First-principles data

Mg₃PtSr (space group P2₁/m, No. 11) was studied in DFT (r2SCAN), where its average QTAIM atomic volume of Sr equals 20.5 Å³, its average QTAIM atomic volume of Mg equals 18.6 Å³ and its average QTAIM atomic volume of Pt equals 47.2 Å³.

Within DFT (r2SCAN), AgGaS₄Si (space group I-4, No. 82) is found to have a K_0 of 43 GPa.

BaFGeIn (space group P4/nmm, No. 129) was studied in r2SCAN+rVV10, where its CIELAB lightness L* equals 76, its CIELAB red-green coordinate a* equals -3, its b* value equals 5 and its chroma C* equals 6.

non-crystalline (Al₂O₃)₀.₄₉₃(MgO)₀.₅₀₇ was studied in DFT (r2SCAN) (remark: a learned potential made the glass), where its ε_s equals 7.857.

C₁₂H₁₂N₂S₂ (space group P2₁, No. 4) was studied in r2SCAN+rVV10, where its hole effective mass along the b axis equals 2.9 mₑ, its m_h at 14° to the (001) plane normal equals 3.4 mₑ and its valence-band hole effective mass at an angle of 14° to a equals 8.2 mₑ.

Within HISS, GaMgNi₂ (space group P4/mmm, No. 123) (remark: doubtful: it relaxed to a cell whose proportions differ from the given one's by over 8%) is found to have a lowest zone-center optical phonon frequency (negative if imaginary) of 102.4 1/cm.

Within r2SCAN with spin–orbit coupling, n-type conduction in zinc carbazate (space group Pc, No. 7) is found to have a peak relaxation-time-normalized power factor at 300 K of 7.7 ×10¹⁰ W/(m K² s), a peak relaxation-time-normalized power factor at 600 K of 14 ×10¹⁰ W/(m K² s) and a peak relaxation-time-normalized power factor at 900 K of 17 ×10¹⁰ W/(m K² s).

AlCu₂Sr₂ (space group R-3m, No. 166) ((0001) plane strained biaxially by +2.4%, remaining dimensions unchanged) was studied in DFT-PBEsol, where its density of states within about 0.2 eV of the Fermi energy equals 0.672 states/eV per atom, its energy relative to the unstrained structure equals 11.79 meV/atom and its mean in-plane normal stress in the tension-positive convention equals 2.541 GPa.

Within r2SCAN+U, F₆MoNa₂Rb (space group Pnnm, No. 58) is found to have an electron effective mass along c of 0.60 mₑ, an electron effective mass along [100] of 0.61 mₑ and an electron effective mass along the b axis of 0.63 mₑ.

Within PET-OMat-S (machine-learned potential), In₄LiY₅ (space group P4/mmm, No. 123) is found to have a lowest zone-center optical phonon frequency (negative if imaginary) of 39.97 1/cm.

Ga₄Ir₂PdSr (space group R-3m, No. 166) was studied in DFT (r2SCAN), where its interband contribution to ε_2 at 3 eV equals 8.9 and its interband contribution to ε_2 at 5 eV equals 5.2.

The point defect Naᵢ in alpha-trisilicon tetranitride (growth conditions giving the lowest defect formation energy) was studied in r2SCAN with HSE06 band edges (remark: further charges may be stable), where its formation energy E_f of the defect with charge +1 for a Fermi level at the top of the valence band equals -2.80 eV.

Mn₃Rb₂S₄ (space group Ibam, No. 72) was studied in r2SCAN+rVV10, where its Rb RMS displacement per axis at 0 K equals 0.053 angstrom, its Mn RMS displacement per axis at 0 K equals 0.049 angstrom and its S RMS displacement per axis at 0 K equals 0.055 angstrom.

The (110) face of delta′-dititanium nitride (outermost layer a half layer of Ti₂N, subsurface Ti₂N) was studied in DFT (r2SCAN), where its azimuthally averaged tensile surface stress equals 1.4 N/m.

Within DFT (r2SCAN), LaFeSiN (space group P4/nmm) (remark: metallic, and in good metals electrons carry most of the heat) is found to have a B/G of 2.01, a P-wave velocity V_P of 6.01 km s⁻¹, a transverse sound velocity of 3.29 km s⁻¹, an average acoustic velocity of 3.67 km s⁻¹, a θ_Debye of 437 K and a minimal lattice thermal conductivity (k_min) of 1.1 W/(m·K).

ReS₄Se₂V₂ (space group P3m1, No. 156) was studied in rVV10, where its formation energy from the elements equals -0.67 eV atom⁻¹.

The point defect Sb_Ge in melilite-type Ba₂Ge₂O₇Zn was studied in r2SCAN with HSE06 band edges, where its ZPL energy for hole capture by the 0 charge state equals 3.02 eV, its reorganization energy for hole capture by the q = 0 defect equals 1.65 eV, its average phonon energy for hole capture in charge state 0 equals 49 meV, its lower-bound estimate of the Huang–Rhys parameter S for hole trapping in charge state 0 equals 33.6 and its PL band maximum ħω_max for radiative capture of a VBM hole in charge state 0 equals 1.37 eV.

CuMo₈Na₁₅O₃₂ (space group R-3m, No. 166) was studied in hybrid DFT (HSE06), where its calculated E_g equals 3.20 eV.

Within DFT (r2SCAN), CuScZn (space group Amm2, No. 38) is found to have a CIELAB lightness L* of 80, a CIELAB red-green coordinate a* of 0.00, a b* value of 11 and a chroma C* of 11.

BiLiSSe (space group R3m, No. 160) was studied in DFT (LDA) (remark: doubtful: it includes the strain energy of another functional's geometry), where its formation energy from the elements equals -0.78 eV atom⁻¹.

Cu₂HgSSeSiTe₂ (space group Cm, No. 8) was studied in DFT-PBEsol, where its lowest zone-center optical phonon frequency (negative if imaginary) equals 23.65 1/cm.

Ba₄Ir₃O₁₂Ta (space group R-3m, No. 166) (at T = 300 K) was studied in DFT (r2SCAN), where its phonon frequency below which 50% of the heat is carried for a grain size of 100 nm equals 76 1/cm and its phonon frequency below which 90% of the heat is carried for a grain size of 100 nm equals 274 1/cm.

NaSbSe₂ (space group R-3m, No. 166) was studied in DD-RSH-CAM with spin-orbit coupling, where its calculated DD-RSH-CAM minimum direct gap minus fundamental gap equals 0.21 eV.

Within DFT (r2SCAN), Au₃Cu₂In₃Pd (space group P-62m, No. 189) is found to have a Drude plasma frequency of 6.51 eV, a root-mean-square Fermi velocity of 8.93 ×10⁵ m/s, a resistivity–mean free path product (ρλ) of 11.4 ×10⁻¹⁶ Ω m², a smallest intraband plasma frequency of 6.41 eV, a max. plasma freq. of 6.70 eV and an electrical resistivity times electron mean free path (ρ·λ) for transport along the best axis of 9.60 ×10⁻¹⁶ Ω m².